Crystal	Space group	Theory	Result
chalcopyrite-type zinc tin antimonide	-	PBEsol	unit-cell volume 497.3 Å³; number of atoms in the cell 16; volume per atom 31.08 Å³
CsClO4 (cesium perchlorate)	I41/amd	r2SCAN	volume of the unit cell (24 atoms) 445.4 Å³
GaN (gallium(III) nitride)	P63/mmc	GFN1-xTB (tight binding)	volume of the conventional unit cell 45.30 Å³; number of atoms in the cell 4
BiHfBa2O6	P-1	PBEsol	conventional cell volume (10 atoms) 153.3 Å³